1. Sc3Ni8Sn (R3m), 119Sn Mössbauer spectrum: r2SCAN Sn IS vs. CaSnO₃ or SnO₂ 1.60 mm/s, quadrupole splitting ΔE_Q of Sn -0.12 mm/s, V_zz at the Sn nucleus 1.42 ×10²¹ V/m², Sn quadrupolar asymmetry parameter η_Q 0.00
2. yttrium scandium oxide YSc₃O₆ (Ia3̄), scandium self-interstitial: DD-RSH-CAM trap level E_t − E_v (+2/+3) 5.43 eV, trap depth E_c − E_t (+2/+3) 1.64 eV, trap level E_t − E_v (+1/+2) 5.70 eV, trap depth E_c − E_t (+1/+2) 1.36 eV, trap level E_t − E_v (0/+1) 6.53 eV, donor ionization energy (0/+1) 0.54 eV